Within SevenNet-0 (machine-learned potential), CdAl$_4$Sb$_4$S [No. 160] is found to have a C$_{44}$ of 14.82 GPa, a Poisson's ratio (Voigt–Reuss–Hill average) of 0.344, a longitudinal sound velocity v$_l$ (polycrystalline) of 4.107 km/s, a transverse elastic wave velocity in the polycrystal of 2.006 km/s and an elastic Debye temperature θ$_D$ of 217.2 K.